Computed values

Sn₂SSe₂Te [No. 6]
functional: r2SCAN+D3(BJ)
cell volume: 163.7 Å³
number of formula units Z: 1

MgAgCl₃ [No. 148]
functional: PET-OMAD-S+D3(BJ) (machine-learned potential)
unit cell volume (hexagonal axes, 30 atoms): 622.6 Å³